Calculated properties

With PBEsol, we obtain for BiSnPbBaO6 in F-43m a conventional cell volume of 605.3 Å³ and a number of atoms in the cell of 40.

With r²SCAN, we obtain for strontium tetrasulfide in P2/m a cell volume V of 125.6 Å³ and a number of atoms in the cell of 5.